Q: What does VASP (PBE) give for Sc in a dilute Cu–Sc alloy at 390 °C and −0.3 GPa (remark: positive pressure is hydrostatic tension)?
A: The E$_{bind}$(sol–vac) is 0.230 eV, the solute-induced relaxation volume is 10.2 Å³, the attempt frequency is 5.61 THz and the log10 of the impurity diffusion coefficient in cm² s⁻¹ is -14.24.